First-principles data

Kr (P63/mmc) | HSE06+D3 | cell volume V: 113.2 Å³ | number of atoms in the cell: 2